DFT results

Ca2Rh2In (C2/c) was studied in DFT (r2SCAN), where its calculated band gap equals 0.00 eV. Within hybrid DFT (HSE06), TlGaOS (Pca21) is found to have a calculated band gap of 1.98 eV. Al5Sb3Te3 (#25) was studied in DD-r2SCANH with spin-orbit coupling, where its calculated band gap equals 1.69 eV. a (100)-oriented Sc5Sb4S surface (#139) (6.0-Å-thick slab) was studied in HSEsol, where its calculated band gap equals 0.00 eV.